At the r²SCAN level, triclinic Li<sub>3</sub>ScB<sub>2</sub>O<sub>6</sub> in P1 (remark: without LO-TO splitting) shows a highest zone-center phonon of 1256 cm-1.